Ni8RuS8 (Fm-3m), 99Ru Mössbauer spectrum
functional: r²SCAN
ruthenium isomer shift referenced to metallic ruthenium: -0.53 mm/s
quadrupole coupling eQV_zz at the Ru site: 0.00 mm/s

LaRuRhGa2 (I-4m2, #119), Ru-99 Moessbauer spectrometry
functional: r²SCAN
ruthenium isomer shift referenced to metallic ruthenium: -0.38 mm/s
quadrupole coupling eQV_zz at the Ru site: 0.56 mm/s
electric field gradient Vzz at Ru: 7.28 ×10²¹ V/m²
EFG asymmetry (Ru): 0.00